Computed values

We ran r2SCAN+rVV10 with HSE06 band edges on P42/mnm GeO2(100) on P42/mnm MnO2(100) and found that its VBO (GeO₂ relative to MnO₂) is -0.257 eV and its CBO (GeO₂ relative to MnO₂) is 1.72 eV. When P-4m2 AlInAs2(001) [zincblende (100)] on C2/c V2Se9(110) is calculated with r2SCAN+rVV10 with HSE06 band edges, the VBO (AlInAs₂ relative to V₂Se₉) is 0.29 eV and the CBO (AlInAs₂ relative to V₂Se₉) is 0.15 eV. We ran r2SCAN+rVV10 with HSE06 band edges on the Ca₃SiO(001)/InSb(110) heterojunction and found that its VBO (Ca₃SiO relative to InSb) is 0.608 eV and its CBO (Ca₃SiO relative to InSb) is 1.07 eV. We ran r2SCAN+rVV10 with HSE06 band edges on the InGaP₂(112) [zincblende (110)]/Lu₂O₃(110) heterojunction and found that its VBO (InGaP₂ relative to Lu₂O₃) is 2.06 eV and its CBO (InGaP₂ relative to Lu₂O₃) is -1.88 eV. When the CaAl₄O₇(100)/monoclinic Al₂O₃(100) heterojunction is calculated with r2SCAN+rVV10 with HSE06 band edges, the VBO (CaAl₄O₇ relative to Al₂O₃) is -0.0228 eV and the CBO (CaAl₄O₇ relative to Al₂O₃) is -0.781 eV. We ran r2SCAN+rVV10 with HSE06 band edges on the MgAl₂O₄(111)/WS₂(0001) heterojunction and found that its VBO (MgAl₂O₄ relative to WS₂) is -0.38 eV and its CBO (MgAl₂O₄ relative to WS₂) is 5.38 eV. We ran r2SCAN+rVV10 with HSE06 band edges on the Nd₂O₂Te(103)/LaYO₃(100) heterojunction (remark: 4f levels left out) and found that its VBO (Nd₂O₂Te relative to LaYO₃) is 2.46 eV and its CBO (Nd₂O₂Te relative to LaYO₃) is -1.72 eV. When F-43m SiC(110) on Pnma GdScO3(100) is calculated with r2SCAN+rVV10 with HSE06 band edges (remark: 4f levels left out), the VBO (SiC relative to GdScO₃) is 2.65 eV and the CBO (SiC relative to GdScO₃) is -1.41 eV. We ran r2SCAN+rVV10 with HSE06 band edges on F-43m BP(111)B on F-43m GaN(111)A, fit 3 (remark: not checked against measurements) and found that its VBO (BP relative to GaN) is 1.73 eV and its CBO (BP relative to GaN) is 0.67 eV. When the CdAs₂O₆(101̄2)/BaSe(100) heterojunction is calculated with r2SCAN+rVV10 with HSE06 band edges, the VBO (CdAs₂O₆ relative to BaSe) is -2.14 eV and the CBO (CdAs₂O₆ relative to BaSe) is -0.59 eV. When the AlSb(110)/InAs(110) heterojunction, fit 2 is calculated with r2SCAN+rVV10 (remark: this method missed its lab check), the VBO (AlSb relative to InAs) is 0.26 eV and the CBO (AlSb relative to InAs) is 1.49 eV. Experiment gives the interface of AlSb with InAs a valence band offset of 0.18 eV (in size, film, strained InAs grown on AlSb, X-ray photoemission spectroscopy) and a conduction band offset of 1.35 eV (in size). When the NaErS₂(0001)/TlErS₂(0001) heterojunction is calculated with r2SCAN+rVV10 with HSE06 band edges (remark: 4f levels left out), the VBO (NaErS₂ relative to TlErS₂) is -1.17 eV and the CBO (NaErS₂ relative to TlErS₂) is 0.156 eV. We ran r2SCAN+rVV10 with dielectric-dependent hybrid r2SCAN band edges on the CuInSe₂(110)/AlInP₂(100) [zincblende (110)] heterojunction (remark: not checked against measurements) and found that its VBO (CuInSe₂ relative to AlInP₂) is 0.39 eV and its CBO (CuInSe₂ relative to AlInP₂) is -1.20 eV. We ran r2SCAN+rVV10 with HSE06 band edges on I41/amd TiO2(101) on Cmcm Ta3N5(001), fit 2 and found that its VBO (TiO₂ relative to Ta₃N₅) is -2.19 eV and its CBO (TiO₂ relative to Ta₃N₅) is -0.834 eV. We ran r2SCAN+rVV10 with HSE06 band edges on the CaTe(100)/AgLaOS(001) heterojunction and found that its VBO (CaTe relative to AgLaOS) is 0.44 eV and its CBO (CaTe relative to AgLaOS) is 0.07 eV. When the rhombohedral GeTe(112̄0)/BaBr₂(100) heterojunction is calculated with r2SCAN+rVV10 with HSE06 band edges, the VBO (GeTe relative to BaBr₂) is 3.19 eV and the CBO (GeTe relative to BaBr₂) is -1.30 eV. When the BaSiO₃(001)/AlInP₂(001) [zincblende (100)] heterojunction is calculated with r2SCAN+rVV10 with HSE06 band edges, the VBO (BaSiO₃ relative to AlInP₂) is -3.02 eV and the CBO (BaSiO₃ relative to AlInP₂) is 1.26 eV. We ran r2SCAN+rVV10 with HSE06 band edges on Cmc21 K2Se3(010) on Fm-3m LiBr(100) and found that its VBO (K₂Se₃ relative to LiBr) is 1.99 eV and its CBO (K₂Se₃ relative to LiBr) is -2.66 eV. We ran r2SCAN+rVV10 with HSE06 band edges on I4/mmm Ba4Sb2O(101) on I-42d CuInS2(103) and found that its VBO (Ba₄Sb₂O relative to CuInS₂) is 0.864 eV and its CBO (Ba₄Sb₂O relative to CuInS₂) is 0.632 eV. When Fm-3m SrS(100) on Ibam SiS2(010) is calculated with r2SCAN+rVV10 with HSE06 band edges, the VBO (SrS relative to SiS₂) is 1.60 eV and the CBO (SrS relative to SiS₂) is 1.14 eV. We ran r2SCAN+rVV10 with HSE06 band edges on the Mg₃P₂(100)/WSe₂(0001) heterojunction and found that its VBO (Mg₃P₂ relative to WSe₂) is 0.558 eV and its CBO (Mg₃P₂ relative to WSe₂) is 1.37 eV. We ran r2SCAN+rVV10 with HSE06 band edges on the cubic CuI(110)/CuInSe₂(110) heterojunction and found that its VBO (CuI relative to CuInSe₂) is -0.0325 eV and its CBO (CuI relative to CuInSe₂) is 1.78 eV. We ran r2SCAN+rVV10 with HSE06 band edges on the MgSiAs₂(110)/AgAlS₂(110) heterojunction, fit 2 (remark: this method missed its lab check) and found that its VBO (MgSiAs₂ relative to AgAlS₂) is 1.34 eV and its CBO (MgSiAs₂ relative to AgAlS₂) is -0.09 eV. We ran r2SCAN+rVV10 with HSE06 band edges on Fm-3m BaF2(111) on P2/c YTaO4(010) and found that its VBO (BaF₂ relative to YTaO₄) is -1.61 eV and its CBO (BaF₂ relative to YTaO₄) is 1.59 eV.